r2SCAN+rVV10 gives La$_{4}$NiGa$_{3}$ [Pmm2, no. 25] a formation energy of -0.56 eV/atom.

HSE06 + SOC gives the interface of InAlAs (31.25% In) with CdSSe (50% Se) (substrate: InP(110)) a hole barrier from the first layer into the second of 0.814 eV, a computed first layer's gap of 1.633 eV and a computed second layer's gap of 1.670 eV.

DFT (r2SCAN) gives V$_{3}$CP [Cmcm, no. 63] a rms displacement along one axis at 298 K (V) of 0.062 Å, a rms displacement along one axis at 298 K (C) of 0.062 Å and a rms displacement along one axis at 298 K (P) of 0.062 Å.

DFT (r2SCAN) gives TiMoGa [I4/mmm, no. 139] a unscreened plasma energy of free electrons of 4.72 eV, a least unscreened plasma energy over polarisations of 4.17 eV, a lowest plasmon of 18.05 eV, a plasmonic quality −ε1/ε2 at 633 nm of 0.03, a sunlight absorbed by an opaque piece of 39 % and a daylight through a 10 nm film of 20 %.

DFT (r2SCAN) predicts that TaV$_{2}$Fe$_{3}$ [P4/mmm, no. 123] has a states at the Fermi level of 0.68 per eV per atom.

hybrid DFT (HSE06) predicts that electrons in half-Heusler TmNiSb has a highest power factor over relaxation time (300 K) of 21 ×10¹⁰ W/(m K² s), a highest power factor over relaxation time (600 K) of 53 ×10¹⁰ W/(m K² s) and a highest power factor over relaxation time (900 K) of 88 ×10¹⁰ W/(m K² s).

DFT (r2SCAN) gives an Al vacancy defect next to a Zn atom occupying an Al lattice site in wurtzite aluminum nitride (remark: Zn_Al–v_Al can rearrange into a lower defect) a transition level above valence band (-1/-2) of 1.82 eV and a transition level above valence band (-2/-3) of 2.46 eV.

r2SCAN+rVV10 gives CsScTe2 [P63/mmc] a density of 5.07 g/cm³, an energy above competing phases of -35 meV/atom and a cohesive energy of 3.97 eV/atom.

r2SCAN shifted to the HSE06 gap + SOC predicts that TlCa$_{2}$BiCl$_{8}$ [P2/m, no. 10] has a computed onset above band gap of 0.97 eV, an onset of direct absorption at 10 per μm of 3.73 eV, a direct absorption at 589 nm of 0.00 per μm and an efficiency of an ideal solar cell 0.5 μm thick by direct absorption of 3.2 %.

DFT (r2SCAN) predicts that BaAg$_{2}$SiS$_{4}$ [I222, no. 23] has a bulk modulus of 45 GPa.

r2SCAN + SOC predicts that electrons in LiErO2 [I41/amd] has a Seebeck coefficient at 900 K (doping 1e+18 per cm³) of -542 μV/K, a Seebeck coefficient at 900 K (doping 1e+19 per cm³) of -346 μV/K and a Seebeck coefficient at 900 K (doping 1e+20 per cm³) of -165 μV/K.

DFT (LDA) gives Fe$_{2}$Cu$_{3}$Ge [P6$_{3}$/mmc, no. 194] a density of states within about 0.4 eV of the Fermi level of 0.660 states/eV per atom, a spin polarisation near the Fermi level of -50.36 % and a largest spin moment on one atom of 2.586 μB.

DFT (r2SCAN) predicts that Sc$_{2}$NiPt$_{3}$Si$_{4}$ [P$\bar{4}$m2, no. 115] has a sizes of spin moments (with spin-orbit coupling, Ni) of 0.42 μB.

DFT (r2SCAN) predicts that a neutral Te vacancy in In2AlTe4 [I-42m] (28-atom cell, from the pure elements) has a formation energy of 1.00 eV.

DFT (r2SCAN) predicts that a self-trapped hole in LiGeBO$_{4}$ [I$\bar{4}$, no. 82] has a trapping energy of 1.03 eV, a level above valence band of 2.49 eV and a distortion energy of 1.46 eV.

DFT (r2SCAN) predicts that BaYIO$_{6}$ [P312, no. 149] has an electron density of states mass of 0.62 m_e, an effective density of conduction states at 300 K of 1.2e+19 per cm³, a distance to the next conduction band of 3.57 eV, a hole mass of 4.5 m_e, a hole density of states mass of 3.6 m_e and an effective density of valence states at 300 K of 1.7e+20 per cm³.